C₁₃H₁₆O₂ [P2₁] by r2SCAN+rVV10 -> formation energy relative to the convex hull 154 meV/atom, E_coh 4.80 eV per atom, calculated density 1.34 g/cc
Nd₃RuO₇ [Amm2] by DFT-r2SCAN (remark: 4f levels left out) -> formation energy relative to the convex hull 0.0 meV/atom, calculated density 6.97 g/cc, net magnetisation without the 4f contribution 0.00 μB per formula unit
InTiSbO6 [P-31c] by DFT-r2SCAN -> formation energy relative to the convex hull 48 meV/atom, E_coh 5.17 eV per atom, calculated density 6.01 g/cc, DFT+SOC formation energy -2.204 eV per atom
Rb₂NaMgBr₅ [Cmc2₁] by r2SCAN+rVV10 -> formation energy relative to the convex hull 58 meV/atom, E_coh 3.15 eV per atom, calculated density 3.55 g/cc
ZnCrO(AsO4) [Pnma] by r2SCAN+U -> formation energy relative to the convex hull 63 meV/atom, calculated density 4.73 g/cc
Cs₂Ce₂ZrSe₆ [C2/m] by r2SCAN+rVV10 -> formation energy relative to the convex hull 27 meV/atom, E_coh 4.84 eV per atom, calculated density 4.76 g/cc
Cs₃Cr₂I₉ [P6₃/mmc] by r2SCAN+U+rVV10 -> formation energy relative to the convex hull 0.0 meV/atom, calculated density 4.86 g/cc, DFT+SOC formation energy -1.110 eV per atom
PbSe₂ (lead diselenide) [C2/m] by r2SCAN+rVV10 -> formation energy relative to the convex hull 98 meV/atom, E_coh 3.18 eV per atom, calculated density 6.74 g/cc, DFT+SOC formation energy -0.282 eV per atom
TiMnCoGe [F-43m] by DFT-r2SCAN -> formation energy relative to the convex hull 172 meV/atom, E_coh 4.45 eV per atom, calculated density 8.11 g/cc
KCuCrF₆ [P2₁/c] by r2SCAN+U -> formation energy relative to the convex hull 0.0 meV/atom, calculated density 3.68 g/cc
K₄CrPu₃S₈ [R3̄m] by r2SCAN+rVV10 -> formation energy relative to the convex hull 45 meV/atom, E_coh 4.45 eV per atom, calculated density 4.93 g/cc, DFT+SOC formation energy -1.731 eV per atom
Ac₅Np₂S₁₂ [C2/m] by r2SCAN+rVV10 -> formation energy relative to the convex hull 134 meV/atom, E_coh 5.68 eV per atom, calculated density 5.90 g/cc, DFT+SOC formation energy -2.206 eV per atom
TlCaO₂Br [P2₁/m] by DFT-r2SCAN -> formation energy relative to the convex hull 24 meV/atom, E_coh 3.95 eV per atom, calculated density 5.28 g/cc, DFT+SOC formation energy -1.700 eV per atom
Rb₄HCl₃ [Cmmm] by r2SCAN+rVV10 -> formation energy relative to the convex hull 15 meV/atom, E_coh 2.96 eV per atom, calculated density 2.79 g/cc
CuBSeS [I2₁2₁2₁] by DFT-r2SCAN -> formation energy relative to the convex hull 37 meV/atom, E_coh 4.20 eV per atom, calculated density 4.99 g/cc
YCuOSe [P4/nmm] by DFT-r2SCAN -> formation energy relative to the convex hull 13 meV/atom, E_coh 5.53 eV per atom, calculated density 6.27 g/cc